{"formula": "BaLiAsP6", "sg": "P21/m", "xc": "DFT (r2SCAN)", "magnetic moment [μB per formula unit]": 0.00}
{"formula": "Ba2ThTiO6", "sg": "Fm-3m", "xc": "r²SCANh", "magnetic moment [μB per formula unit]": 0.00}